First-principles data

W2S3Te (#160) by r2SCAN+D3(BJ) → volume of the unit cell (hexagonal axes) 353.6 Å³, number of formula units Z 3, volume per atom 19.65 Å³
SrCuAlN (#129) by PET-MAD-S 1.6 (machine-learned potential) → volume of the conventional unit cell (8 atoms) 137.8 Å³, volume per atom 17.23 Å³